First-principles data

LAK run on SnTiMoSe₆ (Cm), lattice parameters set to SnTiMoS₆ values finished: calculated band gap = 0.0 eV